We ran PBEsol on ScCu2In (Fm-3m) (on the lattice of TiCu2In) and found that its compression modulus is 154 GPa.